Computed values

Crystal, Symmetry, System, Theory, Remark, Result
Te₂SO₇, "Pmn2₁, orthorhombic", "O vacancy (V_O), site 2a at 0 0.06 0.91", r2SCAN+rVV10 with HSE06 band edges, "further charges may be stable; The perfect crystal gains by a distortion that a defect or a carrier set off in another calculation, so it is probably unstable at 0 K, and these numbers are for the undistorted form", ZPL (e⁻ capture at q = +2) 2.43 eV; structural relaxation energy after a defect of charge +2 captures an electron 1.57 eV; average phonon energy ⟨ħω⟩ for electron trapping at a defect of charge +2 42 meV; lower limit of the Huang-Rhys parameter for electron capture at q = +2 37.3; classical barrier for electron capture by multiphonon emission at a center of charge +2 0.12 eV; emission peak energy for radiative electron capture in charge state +2 0.87 eV
C₂H₁₀As₂N₂O₄, "C2/c, monoclinic", "H vacancy (V_H), site 8f at 0.15 0.19 0.95", r2SCAN+rVV10 with HSE06 band edges, -, "ZPL (e⁻ capture at q = 0) 3.59 eV; structural relaxation energy after a defect of charge 0 captures an electron 1.44 eV; average phonon energy ⟨ħω⟩ for electron trapping at a defect of charge 0 120 meV; classical barrier for electron capture by multiphonon emission at a center of charge 0 0.80 eV; emission peak energy for radiative electron capture in charge state 0 2.15 eV; spectral width of the emission at T = 300 K (e⁻ capture, initial q = 0) 0.99 eV"
ScLi₂IO₆, "R3, rhombohedral", "O vacancy (V_O), site 9b at 0.05 0.68 0.29", r2SCAN with HSE06 band edges, further charges may be stable, ZPL (e⁻ capture at q = +1) 2.52 eV; structural relaxation energy after a defect of charge +1 captures an electron 1.20 eV; average phonon energy ⟨ħω⟩ for electron trapping at a defect of charge +1 74 meV; lower limit of the Huang-Rhys parameter for electron capture at q = +1 16.2; classical barrier for electron capture by multiphonon emission at a center of charge +1 0.36 eV; emission peak energy for radiative electron capture in charge state +1 1.32 eV
Mg₂BaP₂, "P3̄m1, trigonal", Ba vacancy (V_Ba), r2SCAN+rVV10 with HSE06 band edges, -, ZPL (e⁻ capture at q = -1) 1.19 eV; structural relaxation energy after a defect of charge -1 captures an electron 0.35 eV; average phonon energy ⟨ħω⟩ for electron trapping at a defect of charge -1 30 meV; lower limit of the Huang-Rhys parameter for electron capture at q = -1 11.8; classical barrier for electron capture by multiphonon emission at a center of charge -1 0.49 eV; emission peak energy for radiative electron capture in charge state -1 0.83 eV